Computed values

- Al3Ag4MgY2 [P-4m2]: DFT-r2SCAN E_f -0.30 eV/atom